AcCdTl (space group #189) | PBE | net spin moment: 0.00 μ_B/atom
BaCu8As4 (space group #87) | r2SCAN+rVV10 | net spin moment: 0.00 μ_B/atom
Mg3(BO3)I3 (space group #2) | PBE | net spin moment: 0.00 μ_B/atom
NaRhH6 (space group #38) | r2SCAN | net spin moment: 0.00 μ_B/atom
Ba2MgGa3 (space group #191) | r2SCAN | net spin moment: 0.12 μ_B/atom
Mg3Pd2AuH3 (space group #123) | r2SCAN | net spin moment: 0.00 μ_B/atom
LuNiAs (space group #216) | r2SCAN+rVV10 | net spin moment: 0.00 μ_B/atom
Rb2(N3)Cl (space group C2/m) | r2SCAN+rVV10 | net spin moment: 0.00 μ_B/atom